Calculated properties

Calculations on Mg3MnTa2N6 (space group C2/m) with r2SCAN yield a ⟨q_Bader⟩(Mg) of 1.73 e, a ⟨q_Bader⟩(Mn) of 1.37 e, a ⟨q_Bader⟩(Ta) of 2.56 e and a ⟨q_Bader⟩(N) of -1.94 e.
Calculations on K6VBr8 (space group Fm-3m, cubic) with r2SCAN+U+rVV10 yield a ⟨q_Bader⟩(K) of 0.84 e, a ⟨q_Bader⟩(V) of 1.37 e and a ⟨q_Bader⟩(Br) of -0.80 e.
With r2SCAN, we obtain for Ta2V3Mo4 (space group C2/m, monoclinic) a ⟨q_Bader⟩(Ta) of 0.08 e, a ⟨q_Bader⟩(V) of 0.57 e and a ⟨q_Bader⟩(Mo) of -0.47 e.
With r2SCAN, we obtain for CuAg4Au4 (space group I4/mmm, tetragonal) a ⟨q_Bader⟩(Cu) of 0.35 e, a ⟨q_Bader⟩(Ag) of 0.16 e and a ⟨q_Bader⟩(Au) of -0.25 e.
Calculations on ScHf4Co5 (space group P4/mmm) with r2SCAN yield a ⟨q_Bader⟩(Sc) of 1.47 e, a ⟨q_Bader⟩(Hf) of 1.38 e and a ⟨q_Bader⟩(Co) of -1.40 e.
With r2SCAN, we obtain for TiIn (space group P4/mmm, tetragonal) a ⟨q_Bader⟩(Ti) of 0.87 e and a ⟨q_Bader⟩(In) of -0.87 e.
With r2SCAN, we obtain for ScMnB4 (space group P6/mmm, hexagonal) a ⟨q_Bader⟩(Sc) of 1.53 e, a ⟨q_Bader⟩(Mn) of 1.01 e and a ⟨q_Bader⟩(B) of -0.63 e.
With r2SCAN, we obtain for Au6AlSn (space group C2/m) a ⟨q_Bader⟩(Au) of -0.47 e, a ⟨q_Bader⟩(Al) of 1.98 e and a ⟨q_Bader⟩(Sn) of 0.84 e.